First-principles data

Crystal, Symmetry, Case, Functional, Remark, Result
rhombohedral diantimony tritelluride, -, -, r2SCAN+rVV10, -, net magnetic moment 0.0 μB/atom
Ti10Sb7, "P-31m, trigonal", -, r2SCAN, -, width of hyperbolic range 0.00 eV; mean interband ε2 from 800 to 2500 nm 41
Y6Sb3As2Se, "C2/m, monoclinic", -, r2SCAN+rVV10, -, colour CIELAB (L*) 67; colour CIELAB (a*) 1; colour CIELAB (b*) 2; colour CIELAB (C*) 2
4H-carborundum, -, "V_Si-mediated Bi_Si diffusion, singly positive, unpaired electrons: 2", r2SCAN, -, top of the highest hop in which the guest moves 5.03 eV
Ta2CrFe, "P4/mmm, tetragonal", -, r2SCAN, doubtful, lattice constant c 6.121 Å
V2Cr3, "I4/mmm, tetragonal", "-3% biaxial strain in the (001) plane, other dimensions held", r2SCAN, -, "density of states within about 0.2 eV of the Fermi level 0.594 states/eV per atom; energy relative to the unstrained cell 43.89 meV/atom; mean in-plane stress, positive in tension -20.85 GPa"
CaYRh2Zn, "Imm2, orthorhombic", -, r2SCAN, -, unscreened plasma energy of free electrons 4.15 eV; least unscreened plasma energy over polarisations 3.71 eV; lowest plasmon 11.90 eV; plasmonic quality −ε1/ε2 at 633 nm 0.00; sunlight absorbed by an opaque piece 46 %; daylight through a 10 nm film 31 %
VPt2Ga, "P63/mmc, hexagonal", -, PBEsol+DMFT, -, theoretical band gap 0.0 eV
Y5NiAg4, "P4/mmm, tetragonal", -, r2SCAN, -, shear modulus 29.1 GPa; Young's modulus 77.3 GPa; Poisson ratio 0.33; density 6.79 g/cm³; hydrostatic bulk modulus 75.0 GPa; universal anisotropy index 0.03
ZnN6O14, Fdd2, -, r2SCAN+rVV10, -, energy above hull 50 meV/atom; cohesive energy 3.71 eV/atom; density 2.44 g/cm³
Ca3Zn2Ga, P4/mmm, -0.5% biaxial strain in the (100) plane, PBEsol, -, lowest optical phonon at the zone centre (negative if imaginary) 86.37 cm⁻¹
La3Ge2Si4, "C2/m, monoclinic", -, r2SCAN, -, unscreened plasma energy of free electrons 4.93 eV; least unscreened plasma energy over polarisations 3.45 eV; lowest plasmon 13.78 eV; plasmonic quality −ε1/ε2 at 633 nm 0.54; sunlight absorbed by an opaque piece 37 %; daylight through a 10 nm film 29 %
La2OTe2, "Ibam, orthorhombic", -, HSE06, -, theoretical band gap 0.8 eV
Cs2Al2O(PO4)2, "P-1, triclinic", at 300 K, r2SCAN, -, median speed (heat carriers) 2.2 km/s; median lifetime (heat carriers) 1.2 ps
SrYAgS3, "P21/m, monoclinic", -, r2SCAN, -, static dielectric constant 14
ZnGaON, "P1, triclinic", -, r2SCAN, -, states at the Fermi level 0.021 per eV per atom
CsNa2Y2(BO3)(PO4)2, Cmcm, -, r2SCAN, -, formation energy -3.0 eV/atom
Mg3Ir2Al, "Fd-3m, cubic", -, r2SCAN, -, interband ε2 (3 eV) 15; interband ε2 (5 eV) 6.8
Y2SnSb, Cmcm, -, r2SCAN+rVV10, -, net magnetic moment 0.0 μB/atom
SrTiO3, Imma, Ti on Sr's site, r2SCAN with HSE06 band edges, "further charges may be stable; By its imaginary polar vibration the perfect crystal would distort at 0 K, and these numbers are for the undistorted form", zero phonon line (hole capture at charge +1) 2.59 eV; relaxation energy (hole capture at charge +1) 0.80 eV; mean phonon energy (hole capture at charge +1) 66 meV; lower bound on the Huang Rhys factor (hole capture at charge +1) 12.2; classical barrier to nonradiative capture (hole capture at charge +1) 1.00 eV; emission peak if radiative (hole capture at charge +1) 1.79 eV
ZnPbP2, P-4m2, -, PBEsol, -, bulk modulus 65 GPa
MnSe5, P2/m, -, r2SCAN+rVV10, -, electron mass within layers 0.43 m_e; electron density of states mass 1.7 m_e; effective density of conduction states at 300 K 5.3e+19 per cm³; distance to the next conduction band of its spin 0.14 eV; hole mass 0.85 m_e; hole mass within layers 0.99 m_e
NiRh2Zn3, P-3m1, -, r2SCAN, -, "electrons per atom (filled shells, Ni 3d) 9.0; band centre from the Fermi level (filled shells, Ni 3d) -1.35 eV; electrons per atom (filled shells, Rh 4d) 8.8; band centre from the Fermi level (filled shells, Rh 4d) -2.15 eV; electrons per atom (filled shells, Zn 3d) 10; band centre from the Fermi level (filled shells, Zn 3d) -6.92 eV"
SrAg2ZnF6, P21/c, -, r2SCAN, -, mean Bader basin volume (Ag) 19.3 Å³; mean Bader basin volume (Sr) 16.4 Å³; mean Bader basin volume (Zn) 8.5 Å³; mean Bader basin volume (F) 13.7 Å³
(NO)(PF6), Pc, -, HSE06, -, theoretical band gap 4.8 eV
Zn3Sn2O7, Cmc21, (100) surface, r2SCAN, -, surface ionization energy 6.5 eV
EuCuTeO6, P-31c, -, r2SCAN, -, volume 13 Å³/atom
ZnGa2Al2, Ibam, -, r2SCAN, -, resistivity times mean free path along worst axis 13.6 ×10⁻¹⁶ Ω m²
FeSb4, C2/m, -, Boltzmann equation in r2SCAN, -, "share of the lattice thermal conductivity that is tunnelling between modes at 300 K by the Boltzmann equation in r2SCAN 0.46 %; mean width of the phonons, as a share of their frequency, at 300 K by the Boltzmann equation in r2SCAN 0.85 %"
Mn2CoGa, "Imm2, orthorhombic", "neutral Co-site vacancy, Co-rich", r2SCAN, -, unrelaxed formation energy 1.43 eV; change of net moment 1.1 μB
BaCu6Ge2S8, Pbcm, "Ba on Cu's site, site 8e at 0.44 0.59 0.55, in the growth that favours it most", r2SCAN with HSE06 band edges, -, formation energy with Fermi level at valence band top (charge +1) 0.56 eV; formation energy with Fermi level at valence band top (charge 0) 2.30 eV; formation energy with Fermi level at valence band top (charge -1) 3.82 eV
BaTmCuS3, "P21/m, monoclinic", -, r2SCAN, another defect is cheaper, energy of the cheapest swap of two unlike atoms 2.37 eV